Calculated properties

C<sub>14</sub>H<sub>10</sub>CdN<sub>12</sub>S<sub>2</sub> in C2/c was studied in r2SCAN+rVV10, where its conventional cell volume (Z = 4) equals 1842 Å³ and its volume per atom equals 11.81 Å³.
Within DFT (r2SCAN), PtPdTe<sub>4</sub> in P2<sub>1</sub>/c is found to have a conventional cell volume (Z = 2) of 295.8 Å³ and a volume per atom of 24.65 Å³.
Within hybrid DFT (HSE06), TaW<sub>2</sub> in Cmcm is found to have a conventional cell volume of 197.1 Å³ and a number of atoms in the cell of 12.
InScZnO<sub>4</sub> in R3m was studied in DFT (r2SCAN), where its conventional cell volume (hexagonal axes) equals 266.4 Å³, its number of formula units Z equals 3 and its volume per atom equals 12.69 Å³.
Within DFT (r2SCAN), Zr2Ru3In2 in I4/mmm is found to have a conventional cell volume (Z = 2) of 249.6 Å³.
Within MACE-MPA-0 (machine-learned potential), MgInGaSnN<sub>4</sub> in Pm is found to have a conventional cell volume of 112.9 Å³, a number of formula units Z of 1 and a volume per atom of 14.11 Å³.
Within PET-OMat-S (machine-learned potential), SnO2 in P42/nmc is found to have a conventional cell volume (Z = 2) of 71.55 Å³ and a volume per atom of 11.92 Å³.
Ni2B in I4/mcm was studied in PET-OMat-S (machine-learned potential), where its conventional cell volume (12 atoms) equals 104.8 Å³ and its volume per atom equals 8.734 Å³.
Within DFT-PBE, Mn<sub>4</sub>Pd<sub>7</sub>Ge<sub>6</sub> in Im-3m is found to have a conventional cell volume of 546.4 Å³ and a number of atoms in the cell of 34.
InVO<sub>2</sub>(SeO<sub>3</sub>)<sub>2</sub> in Pm was studied in r2SCAN+rVV10, where its conventional cell volume (Z = 2) equals 326.4 Å³.
La<sub>3</sub>YTe<sub>4</sub>O<sub>4</sub> in C2 was studied in DFT-PBEsol, where its conventional cell volume equals 533.1 Å³ and its number of atoms in the cell equals 24.
Within rev-vdW-DF2, CuC<sub>2</sub>N<sub>3</sub> in Cmcm is found to have a conventional cell volume of 322.0 Å³, a number of atoms in the cell of 24 and a volume per atom of 13.41 Å³.
Sc<sub>2</sub>YN<sub>3</sub> in Immm was studied in DFT (r2SCAN), where its conventional cell volume (Z = 2) equals 150.1 Å³.
Zr<sub>6</sub>CoAl<sub>2</sub> in P-62m was studied in DFT-PBEsol, where its conventional cell volume equals 175.4 Å³ and its number of formula units Z equals 1.
ordered Ta<sub>0.5</sub>Nb<sub>0.5</sub>C in P-6m2 was studied in PET-OMat-S (machine-learned potential), where its conventional cell volume (4 atoms) equals 45.24 Å³.
MoO<sub>3</sub> in P4bm was studied in r2SCAN+U, where its conventional cell volume (Z = 10) equals 582.8 Å³ and its volume per atom equals 14.57 Å³.
HoTiGe in P4/nmm was studied in DFT (r2SCAN), where its conventional cell volume (6 atoms) equals 124.1 Å³.
AuInZr<sub>2</sub>O<sub>6</sub> in Pmm2 was studied in DFT-PBEsol, where its conventional cell volume equals 134.1 Å³, its number of formula units Z equals 1 and its volume per atom equals 13.41 Å³.
Within DFT (r2SCAN), PtSnSi in F-43m is found to have a conventional cell volume (Z = 4) of 234.2 Å³.
Ag<sub>6</sub>TeSe<sub>5</sub> in P3m1 was studied in PET-OMat-S (machine-learned potential), where its conventional cell volume (12 atoms) equals 322.5 Å³.
TiCr3O6 in R3 was studied in DFT-PBEsol, where its conventional cell volume (hexagonal axes) equals 285.6 Å³ and its number of atoms in the cell equals 30.
Within r2SCAN+rVV10, BiSnGeO<sub>5</sub> in P1 is found to have a conventional cell volume of 798.7 Å³ and a number of atoms in the cell of 64.
Ca<sub>3</sub>Pd<sub>2</sub>Ge<sub>2</sub> in Pbcm was studied in DFT (r2SCAN), where its conventional cell volume (Z = 4) equals 618.0 Å³.
SrIrGe3 in I4mm was studied in DFT (r2SCAN), where its conventional cell volume equals 202.7 Å³ and its number of formula units Z equals 2.